Heat capacity at 300 K: calculated and measured

gamma-Ca2SiO4 (Pnma): experiment: 30.27 cal/(mol K) (heat capacity, γ, 298 K); 126.8 J/(mol K) (heat capacity, γ, 298 K); 126.8 J/(mol K) (heat capacity, γ, 298.15 K, prepared from reagent-grade calcium carbonate and silica) | calculated: r²SCAN 126.7 J/(K mol Ca2SiO4); first-order quasi-harmonic phonons in HSE06 (with r2SCAN's k-mesh correction) 126.7 J/(K mol Ca2SiO4); r2SCAN, quasi-harmonic to first order, at constant pressure, with the electrons' part, if any 126.7 J/(K mol Ca2SiO4)
hexagonal close-packed Ba: experiment: 26.4 J/(mol K) (heat capacity, II, 298 K) | calculated: PET-OMAD-S (machine-learned potential) 25.14 J/(K mol Ba); GGA-PBEsol 26.22 J/(K mol Ba)
rutile ZnF2 (P42/mnm): experiment: 65.82 J/(mol K) (heat capacity, 299.42 K); 65.65 J/(mol K) (heat capacity, 298.15 K) | calculated: GGA-PBEsol 65.52 J/(K mol ZnF2)
MnP-type NiSi (Pnma): experiment: 45.63 J/(mol K) (heat capacity, 293 K); 10.9 cal/(mol K) (heat capacity, 293 K) | calculated: r2SCAN, quasi-harmonic to first order, at constant pressure, with the electrons' part, if any 44.4 J/(K mol NiSi); PBEsol, quasi-harmonic to first order, at constant pressure 44.4 J/(K mol NiSi); first-order quasi-harmonic phonons in HSE06 (with r2SCAN's k-mesh correction) 44.2 J/(K mol NiSi); r²SCAN 44.4 J/(K mol NiSi)